{"formula": "InNb3O9", "sg": "P2_1, monoclinic", "xc": "G0W0 from HSE06", "smallest direct quasiparticle gap from G0W0 on top of HSE06 [eV]": 4.97, "Eg^dir − Eg (HSE06+G0W0) [eV]": 0.16}